First-principles data

Ag6SnF12 in R-3 by r²SCAN → magnetic moment 0.1 μB/atom
Pd5Ni4 in Immm, spins antiparallel between neighbouring (100) planes by r²SCAN → magnetic moment 0.0 μB/atom
Cu2ZnCr8TiS16 in P-4m2 by r²SCAN → magnetic moment 0.9 μB/atom
Fe4Ni2AlGa in P-4m2, 1/1 SL by MS-PBEl → magnetic moment 1.2 μB/atom
Mn2CoS2O4 in Cm, -0.8% uniaxial strain along [010] by rev-vdW-DF2 → magnetic moment 0.6 μB/atom
ZnSnSbAs in Cc by r²SCAN → magnetic moment 0.0 μB/atom
AcMnN2 in I-42d by r²SCAN → magnetic moment 0.0 μB/atom
Rb3Mg4Au3Sb2O12 in C2/m by r²SCAN → magnetic moment 0.0 μB/atom
In4S3 in Pnnm by HSE06 → magnetic moment 0.0 μB/atom
V2Mn in Cmcm by r²SCAN → magnetic moment 0.0 μB/atom
Fe2(PO4)Cl in C2/c by r²SCAN+U → magnetic moment 0.2 μB/atom
HgIn14Se14 in R3 by PBEsol → magnetic moment 0.0 μB/atom
Cu2Si7O15 in P2_1 by HSEsol → magnetic moment 0.0 μB/atom
CoCu in P-3m1 by PBEsol (remark: the magnetic order is undecided) → magnetic moment 0.0 μB/atom
Ni3PtAu2Cu9 in Cm by vdW-DF-C09 (remark: doubtful: the smearing may have much effect on the result) → magnetic moment 0.0 μB/atom
Ba2Pd3Ag8Cd6 in R-3m by r²SCAN → magnetic moment 0.0 μB/atom
alpha-Gd2S3 by r²SCAN → magnetic moment 0.0 μB/atom
Zr5TaZn4 in P4/mmm by r²SCAN → magnetic moment 0.0 μB/atom
Hf4Co3Cu in Pmm2 by r²SCAN → magnetic moment 0.0 μB/atom
Sc6GeTe2 in Pnma by r²SCAN → magnetic moment 0.0 μB/atom
BaO3 in Aea2 by r²SCAN → magnetic moment 0.0 μB/atom
InAl3Sb4 in P-43m by r²SCAN+rVV10 → magnetic moment 0.0 μB/atom
YNi4Rh2 in I4/mmm by r²SCAN → magnetic moment 0.0 μB/atom
Na17Nd11Bi8O36 in Cm by r²SCAN+rVV10 (remark: 4f moments left out) → magnetic moment 0.0 μB/atom